Computed values

Cs3Pm2YS6 (C2/m, no. 12) by r2SCAN+rVV10 → b-axis hole effective mass 0.77 m_e, m_h* along a 0.77 m_e, hole effective mass perpendicular to the ab plane 4.4 m_e
C20H22N2O10S2Zn (C2/m, no. 12) by r2SCAN+rVV10 → b-axis hole effective mass 2.4 m_e, m_h* along a 12 m_e
Rb3Dy2ErS6 (C2/m, no. 12) by r2SCAN+rVV10 → b-axis hole effective mass 0.64 m_e, m_h* along a 0.64 m_e, hole effective mass perpendicular to the ab plane 4.5 m_e
Na3Cd2SbO6 (C2/m, no. 12) by r2SCAN → m_h* along a 3.4 m_e, b-axis hole effective mass 3.9 m_e, hole effective mass perpendicular to the ab plane 12 m_e
NaV(HPO4)2 (C2/c, no. 15) by r2SCAN+U → effective mass of holes in the c direction 6.6 m_e
C7H11NO5 (P-1, no. 2) by r2SCAN+rVV10 → hole effective mass m_h* at 4° to the [1−10] axis 3.3 m_e, hole effective mass m_h* at 3° to the [110] axis 44 m_e
GaGeSbSe (P3m1, no. 156) by r2SCAN+rVV10 → ab-plane hole mass 0.83 m_e, effective mass of holes in the c direction 0.12 m_e
C4H2O3 (P2_12_12_1, no. 19) by r2SCAN+rVV10 → effective mass of holes in the c direction 1.9 m_e, m_h* along a 10 m_e, b-axis hole effective mass 15 m_e
C10H10Cl2CoN2O2 (C2/c, no. 15) by r2SCAN+rVV10 → hole effective mass at 13 degrees from the crystallographic c direction 5.0 m_e, m_h at 13° to the (100) plane normal 27 m_e
Cd2BiI (I-42d, no. 122) by r2SCAN+rVV10 → ab-plane hole mass 1.3 m_e, effective mass of holes in the c direction 1.2 m_e
Cs2TeF6 (P-3m1, no. 164) by r2SCAN → ab-plane hole mass 9.5 m_e
RbLi2(IO3)3 (P2_1/c, no. 14) by r2SCAN → m_h* along a 2.9 m_e, b-axis hole effective mass 8.7 m_e, hole effective mass perpendicular to the ab plane 34 m_e